DFT results

- PNBrCl in Cm, monoclinic, (2+2) SL: rev-vdW-DF2 formation energy -0.57 eV/atom
- Rb3LiS2 in Ibam: r2SCAN+rVV10 formation energy -1.25 eV/atom
- Hf$_{3}$Sn$_{5}$C$_{4}$S$_{2}$O$_{2}$ in Pm, monoclinic: MACE-MPA-0 (machine-learned potential) (remark: doubtful: it relaxed to a cell whose proportions differ from the given one's by over 8%) formation energy -0.43 eV/atom
- MnFe$_{3}$Pt$_{12}$ in Im$\bar{3}$m, cubic: r²SCAN (remark: not the ground state) formation energy -0.36 eV/atom